Task: estimate the Boltzmann equation in r2SCAN, with Cu's mass set to 300 result for barium copper tin selenide (BaCu2SnSe4) [Ama2] (temperature: 300, mass of: Cu, mass: 300.0).
Answer: share of κ_lat due to interband phonon tunnelling at 300 K (r2SCAN, Boltzmann equation, mass substitution on one element) 14.46 %, four-phonon contribution to the total scattering rate of heat-carrying phonons at 300 K with one element's mass modified (BTE, r2SCAN) 10.6 %, mean free path Λ_50 at which the normalized cumulative κ_lat reaches 0.5 (r²SCAN BTE, one element's mass modified, T = 300 K) 35.6 nm, lattice thermal conductivity along the a axis at 300 K from the Boltzmann transport equation in r2SCAN with the atomic mass of one element changed 0.65 W/(m K), κ_l,b (300 K, BTE, r2SCAN, mass substitution on one element) 0.53 W/(m K) and κ_L along c at 300 K (r2SCAN BTE, mass of one atomic species changed) 0.72 W/(m K)

Q: What does Boltzmann equation in r2SCAN, with Sr's mass set to 40.1 give for α-SrSiO3 [C2/c] (temperature: 300, mass of: Sr, mass: 40.1)?
A: The share of κ_lat due to interband phonon tunnelling at 300 K (r2SCAN, Boltzmann equation, mass substitution on one element) is 13.00 %, the four-phonon contribution to the total scattering rate of heat-carrying phonons at 300 K with one element's mass modified (BTE, r2SCAN) is 7.0 %, the mean free path Λ_50 at which the normalized cumulative κ_lat reaches 0.5 (r²SCAN BTE, one element's mass modified, T = 300 K) is 28.9 nm, the lattice thermal conductivity along the a axis at 300 K from the Boltzmann transport equation in r2SCAN with the atomic mass of one element changed is 3.14 W/(m K), the κ_l,b (300 K, BTE, r2SCAN, mass substitution on one element) is 3.10 W/(m K) and the κ_L along c at 300 K (r2SCAN BTE, mass of one atomic species changed) is 3.95 W/(m K).

Task: estimate the Boltzmann equation in r2SCAN, with P's mass set to 74.9 result for Be3Li3As2P [P4/nmm] (temperature: 300, mass of: P, mass: 74.9).
Answer: share of κ_lat due to interband phonon tunnelling at 300 K (r2SCAN, Boltzmann equation, mass substitution on one element) 4.53 %, four-phonon contribution to the total scattering rate of heat-carrying phonons at 300 K with one element's mass modified (BTE, r2SCAN) 9.5 %, mean free path Λ_50 at which the normalized cumulative κ_lat reaches 0.5 (r²SCAN BTE, one element's mass modified, T = 300 K) 17.4 nm, lattice thermal conductivity along the a axis at 300 K from the Boltzmann transport equation in r2SCAN with the atomic mass of one element changed 9.67 W/(m K), κ_l,b (300 K, BTE, r2SCAN, mass substitution on one element) 9.67 W/(m K) and κ_L along c at 300 K (r2SCAN BTE, mass of one atomic species changed) 3.94 W/(m K)

Q: What does Boltzmann equation in r2SCAN, with Ge's mass set to 12 give for Co2Si-type distrontium germanide (temperature: 300, mass of: Ge, mass: 12.0)?
A: The share of κ_lat due to interband phonon tunnelling at 300 K (r2SCAN, Boltzmann equation, mass substitution on one element) is 8.53 %, the four-phonon contribution to the total scattering rate of heat-carrying phonons at 300 K with one element's mass modified (BTE, r2SCAN) is 9.2 %, the mean free path Λ_50 at which the normalized cumulative κ_lat reaches 0.5 (r²SCAN BTE, one element's mass modified, T = 300 K) is 13.8 nm, the lattice thermal conductivity along the a axis at 300 K from the Boltzmann transport equation in r2SCAN with the atomic mass of one element changed is 1.52 W/(m K), the κ_l,b (300 K, BTE, r2SCAN, mass substitution on one element) is 1.83 W/(m K) and the κ_L along c at 300 K (r2SCAN BTE, mass of one atomic species changed) is 1.64 W/(m K).